- Be₄Si₃P₂Se₃ (P4̄m2, #115), (116)-oriented surface: r²SCAN surface ionization energy 5.7 eV
- ordered Ga₀.₇₅Al₀.₂₅N (Pm, #6), (010)-oriented surface, GaAlN₂-terminated, with Ga₂N₂ beneath, from the bulk band edges: r²SCAN surface ionization energy 6.0 eV
- Ba₃BAsS₇ (Pnma, #62), (010)-oriented surface, terminated by a half layer of S, with a half layer of S and Ba₃BAsS₃ beneath, from the bulk band edges: r²SCAN+rVV10 surface ionization energy 5.9 eV
- Al4CO4 (Cmc21), (010) surface: r²SCAN surface ionization energy 5.5 eV
- Cu₂ZnSiTe₂S₂ (C2, #5), (001)-oriented surface, terminated by a half layer of Zn, with Te beneath, from the bulk band edges: HSE surface ionization energy 5.5 eV
- ScAl3C3 (P63/mmc), (0001) surface, ending in half a plane of Sc over C, from the bulk band edges: r²SCAN surface ionization energy 1.8 eV
- BaCu₂O₂ (I4₁/amd, #141), (101)-oriented surface, terminated by a half layer of Cu, with BaO beneath, from the bulk band edges: HSE surface ionization energy 3.3 eV
- zinc tungsten oxide (ZnWO₄) (P2₁/c, #14), (010)-oriented surface, 9.3 Å film: WC surface ionization energy 7.4 eV